With r2SCAN meta-GGA, we obtain for C in an interstitial position in non-crystalline O0.6667Zr0.3333 (mean of the individual site values) (remark: the same calculation in HSE06 failed its lab check; a learned potential made the glass) a transition level above valence band (-2/-3) of 3.80 eV, a transition level above valence band (-3/-4) of 2.62 eV, a transition level above valence band (+4/+2) of 2.07 eV, a transition level above valence band (+2/0) of 2.83 eV, a transition level above valence band (+1/-1) of 2.82 eV and a transition level above valence band (0/-2) of 2.85 eV.